Simulation summary

Within r2SCAN+rVV10, trigonal NiTeS in P3m1 is found to have a R at λ = 450 nm of 60 %, a R at λ = 550 nm of 68 %, a R at λ = 633 nm of 67 % and a R at λ = 650 nm of 66 %. Within r²SCAN, tetragonal ZnAu2Pd in P4/mmm is found to have a R at λ = 450 nm of 52 %, a R at λ = 550 nm of 61 %, a R at λ = 633 nm of 66 % and a R at λ = 650 nm of 66 %. BiSc8S4 in I4/m was studied in r²SCAN, where its R at λ = 450 nm equals 37 %, its R at λ = 550 nm equals 46 %, its R at λ = 633 nm equals 52 % and its R at λ = 650 nm equals 52 %. GdAu in Cmcm was studied in r²SCAN, where its R at λ = 450 nm equals 51 %, its R at λ = 550 nm equals 57 %, its R at λ = 633 nm equals 61 % and its R at λ = 650 nm equals 62 %. Within r²SCAN, tetragonal In4Pt3PdBa2 in P-4m2 is found to have a R at λ = 450 nm of 42 %, a R at λ = 550 nm of 60 %, a R at λ = 633 nm of 64 % and a R at λ = 650 nm of 65 %. Within r²SCAN, monoclinic Sn5Al2Sr5 in C2/m is found to have a R at λ = 450 nm of 48 %, a R at λ = 550 nm of 50 %, a R at λ = 633 nm of 51 % and a R at λ = 650 nm of 52 %. orthorhombic Cu4Pd4La3 in Immm was studied in r²SCAN, where its R at λ = 450 nm equals 45 %, its R at λ = 550 nm equals 50 %, its R at λ = 633 nm equals 52 % and its R at λ = 650 nm equals 52 %. Sc5Sb4S in I4/mmm was studied in r²SCAN, where its R at λ = 450 nm equals 42 %, its R at λ = 550 nm equals 42 %, its R at λ = 633 nm equals 42 % and its R at λ = 650 nm equals 41 %. monoclinic BiPbPd2 in Cm was studied in r²SCAN, where its R at λ = 450 nm equals 62 %, its R at λ = 550 nm equals 64 %, its R at λ = 633 nm equals 65 % and its R at λ = 650 nm equals 66 %. Within r²SCAN, Ti3Ni3Pt2 in Pmmm is found to have a R at λ = 450 nm of 59 %, a R at λ = 550 nm of 58 %, a R at λ = 633 nm of 60 % and a R at λ = 650 nm of 60 %. Within r²SCAN, Au3Zn5 in C2/m is found to have a R at λ = 450 nm of 77 %, a R at λ = 550 nm of 77 %, a R at λ = 633 nm of 76 % and a R at λ = 650 nm of 75 %. Within r²SCAN, orthorhombic IrRhNiV in Pmmm is found to have a R at λ = 450 nm of 69 %, a R at λ = 550 nm of 71 %, a R at λ = 633 nm of 71 % and a R at λ = 650 nm of 71 %. La2Cu3InSn4 in P-4m2 was studied in r²SCAN, where its R at λ = 450 nm equals 56 %, its R at λ = 550 nm equals 56 %, its R at λ = 633 nm equals 56 % and its R at λ = 650 nm equals 56 %. Within r2SCAN+rVV10, rhombohedral Y5La3Se8 in R-3m is found to have a R at λ = 450 nm of 17 %, a R at λ = 550 nm of 44 %, a R at λ = 633 nm of 60 % and a R at λ = 650 nm of 63 %. Within r2SCAN+U, cubic Ni2RbF6 in Fd-3m is found to have a R at λ = 450 nm of 4 %, a R at λ = 550 nm of 2 %, a R at λ = 633 nm of 1 % and a R at λ = 650 nm of 1 %. orthorhombic PtNi2Sc6 in Immm was studied in r²SCAN, where its R at λ = 450 nm equals 49 %, its R at λ = 550 nm equals 55 %, its R at λ = 633 nm equals 57 % and its R at λ = 650 nm equals 57 %. Within r²SCAN, orthorhombic Zn2IrTi in Pmmn is found to have a R at λ = 450 nm of 51 %, a R at λ = 550 nm of 53 %, a R at λ = 633 nm of 60 % and a R at λ = 650 nm of 60 %. cubic InAgPtRh in F-43m was studied in r²SCAN, where its R at λ = 450 nm equals 53 %, its R at λ = 550 nm equals 53 %, its R at λ = 633 nm equals 55 % and its R at λ = 650 nm equals 56 %. hexagonal Nb3PSe3 in P63/m was studied in r²SCAN, where its R at λ = 450 nm equals 39 %, its R at λ = 550 nm equals 39 %, its R at λ = 633 nm equals 41 % and its R at λ = 650 nm equals 44 %. Within r²SCAN, tetragonal Rh2LaGeP in P4/nmm is found to have a R at λ = 450 nm of 43 %, a R at λ = 550 nm of 42 %, a R at λ = 633 nm of 48 % and a R at λ = 650 nm of 50 %. Within r²SCAN, tetragonal SnZn2Y5 in I4/mcm is found to have a R at λ = 450 nm of 41 %, a R at λ = 550 nm of 39 %, a R at λ = 633 nm of 52 % and a R at λ = 650 nm of 54 %. Within r²SCAN, trigonal Sc3P2Te in P-3m1 is found to have a R at λ = 450 nm of 38 %, a R at λ = 550 nm of 34 %, a R at λ = 633 nm of 31 % and a R at λ = 650 nm of 31 %. Within r²SCAN, orthorhombic AgCuSr2 in Amm2 is found to have a R at λ = 450 nm of 54 %, a R at λ = 550 nm of 62 %, a R at λ = 633 nm of 66 % and a R at λ = 650 nm of 65 %. rhombohedral Al3Ca2Si in R-3m was studied in r²SCAN, where its R at λ = 450 nm equals 56 %, its R at λ = 550 nm equals 57 %, its R at λ = 633 nm equals 61 % and its R at λ = 650 nm equals 62 %.